Computed values

[hybrid DFT (HSE06)] glassy Si₀.₄N₀.₄O₀.₂, substitutional tantalum impurity at the silicon site (Ta_Si) (remark: this method missed its lab check in oxides; a learned potential made the glass): site-to-site standard deviation of the vertical transition level (+1 → 0) relative to the valence band maximum = 0.57 eV, site-to-site standard deviation of the vertical transition level (0 → +1) relative to the valence band maximum = 0.40 eV, site-to-site standard deviation of the vertical transition level (0 → -1) relative to the valence band maximum = 0.44 eV, site-to-site standard deviation of the vertical transition level (-1 → 0) relative to the valence band maximum = 0.80 eV
[hybrid DFT (HSE06)] glassy Hf₀.₁₈₁₈Si₀.₁₈₁₈N₀.₁₈₁₈O₀.₄₅₄₅, substitutional tantalum impurity at the hafnium site (Ta_Hf) (remark: this method missed its lab check in oxides; a learned potential made the glass): site-to-site standard deviation of the vertical transition level (+1 → 0) relative to the valence band maximum = 0.25 eV, site-to-site standard deviation of the vertical transition level (0 → +1) relative to the valence band maximum = 0.40 eV, site-to-site standard deviation of the vertical transition level (-1 → 0) relative to the valence band maximum = 0.90 eV